According to r2SCAN+SOC, CMn2 (P-3m1) has a magnetic moment of 5.13 μB per formula unit. According to r2SCAN, Hf2(CN2)N2 (Immm) has a magnetic moment of 0.00 μB per formula unit. According to r2SCAN, PaB2C (R-3m) has a magnetic moment of 0.00 μB per formula unit. According to r2SCAN, TaNiAs2 (P63/mmc) has a magnetic moment of 0.00 μB per formula unit. According to PBEsol+SOC, NpNi2Ge2 (I4/mmm) (remark: not the ground state) has a magnetic moment of 3.24 μB per formula unit. At the r2SCAN+rVV10 level, Ga2Te (P-1) shows a magnetic moment of 0.00 μB per formula unit. At the LDA level, CoNi2Cu (P4mm) (remark: another spin order may be lower) shows a magnetic moment of 2.65 μB per formula unit. At the r2SCAN level, YBiV2O8 (I-4) shows a magnetic moment of 0.00 μB per formula unit. According to r2SCAN, K3GdI6 (P21/c) (remark: the magnetic order is undecided) has a magnetic moment of 7.0 μB per formula unit. According to r2SCAN, LaVN3 (P1) has a magnetic moment of 0.00 μB per formula unit. At the r2SCAN level, Na2CoAlO4 (Pc) shows a magnetic moment of 0.00 μB per formula unit. According to r2SCAN, Gd6RuSi2S14 (P3) has a magnetic moment of 14.00 μB per formula unit.